Simulation summary

At the DFT (PBEsol) level, TiNiSi-type MnCoSi shows an electron phonon coupling lambda (carriers by spin, minority) of 0.88 and a transport electron phonon coupling (carriers by spin, minority) of 0.94.
At the DFT (r2SCAN) level, TaW8 (I4/mmm) shows a field gradient Vzz (Ta) of -4.42 ×10²¹ V/m², a field gradient's asymmetry (Ta) of 0.00, a quadrupole coupling size (Ta) of 339 MHz and a highest NQR line (Ta) of 72.6 MHz.